Computed values

compound; space group; functional; mean phonon frequency (Ti) [cm-1]; mean phonon frequency (Pt) [cm-1]; mean phonon frequency (Sb) [cm-1]
Pt4Ti3Sb4; I-42m, tetragonal; DFT-r2SCAN; 242; 120; 150